W2OF8 (C2/m)
functional: r2SCAN+rVV10
unit cell volume: 333.0 Å³
number of atoms in the cell: 22

GdCd4O10B3 (Cm)
functional: DFT-r2SCAN
unit cell volume: 432.7 Å³
number of formula units Z: 2

Sn4Ag3CuLa2 (P-4m2)
functional: DFT-r2SCAN
unit cell volume (10 atoms): 240.0 Å³

LaYBr6 (C2/m)
functional: r2SCAN+rVV10
unit cell volume: 565.0 Å³
number of atoms in the cell: 16